Calculated properties

Compound; Space group; Method; Result
Mg30MnVO32; P4/mmm, No. 123; r²SCAN+U; "energy above hull 10 meV/atom; density 3.72 g/cm³"
Ca2FeGaO5; Pnma; r²SCAN+U; "energy above hull 0.0 meV/atom; density 4.28 g/cm³"
K2ReF6; P-3m1; r2SCAN; "energy above hull 0.0 meV/atom; cohesive energy 4.39 eV/atom; density 4.69 g/cm³; formation energy with spin-orbit coupling -2.768 eV/atom"
wurtzite-derived Zn2PN3; -; r2SCAN; "energy above hull 0.0 meV/atom; cohesive energy 4.00 eV/atom; density 5.40 g/cm³"